Simulation summary

crystal & symmetry & case & functional & antiferromagnetic ordering temperature T_N by total-energy mapping [K] \\
\hline
MoBr$_{3}$ & Fddd, #70 & transition: Néel & r2SCAN+U+rVV10 fit to orders, Monte Carlo & 20 \\